When Hf₂SnS₂Se₄ (space group No. 8) is calculated with SevenNet-l3i5+D3(BJ) (machine-learned potential), the unit cell volume is 430.6 Å³, the number of formula units Z is 2 and the volume per atom is 23.92 Å³.

We ran r2SCAN+D3(BJ)-ATM on C₁₈H₁₀O₄ (space group No. 2) and found that its conventional cell volume (Z = 1) is 315.7 Å³.